Within r2SCAN shifted to the HSE06 gap, orthorhombic Na$_{4}$P$_{2}$O$_{7}$ (P2$_{1}$2$_{1}$2$_{1}$) is found to have an onset of direct absorption at 1 per μm of 7.29 eV, a theoretical onset above band gap of 0.95 eV, an onset of direct absorption at 10 per μm of 8.14 eV, a direct absorption at 589 nm of 0.00 per μm and an efficiency of an ideal solar cell 0.5 μm thick by direct absorption of 0.0 %.
Within r2SCAN + SOC, tetragonal CsK$_{2}$OI (P4/mmm) is found to have a valence spin splitting of 0.00 meV, a valence spin splitting coefficient α of 0.00 eV Å, a conduction spin splitting of 0.00 meV and a conduction spin splitting coefficient α of 0.00 eV Å.